Simulation summary

Formula  Space group  Theory  Result
KNa2YBr5Cl  No. 1  GGA-PBEsol  unit cell volume 316.5 Å³; number of formula units Z 1; volume per atom 31.65 Å³
TaAg4W3  Im-3m  EAM (force field)  volume of the unit cell (Z = 2) 268.6 Å³
Ag2CuPS4  No. 40  r²SCAN  cell volume 633.5 Å³; number of formula units Z 4
Ru8Ge  No. 139  r²SCAN  cell volume (Z = 2) 247.6 Å³; volume per atom 13.76 Å³